First-principles data

Hf2B3 [Cmcm] / LDA (remark: doubtful: it includes the strain energy of another functional's geometry) / formation energy from the elements -0.96 eV/atom
tetragonal CaHf(AsO4)2 [I-4m2], temperature: 600 K / r2SCAN / lattice thermal conductivity 3.8 W m-1 K-1 / lattice thermal conductivity κ_pure of isotopically pure material 3.8 W m-1 K-1 / κ_ph with boundary scattering for 100 nm grains 3.1 W m-1 K-1 / lattice thermal diffusivity α_L 1.2 mm²/s / volumetric heat capacity at constant volume 3.06 MJ/(m³ K) / heat-capacity-weighted mean anharmonic linewidth relative to frequency (%) 3.6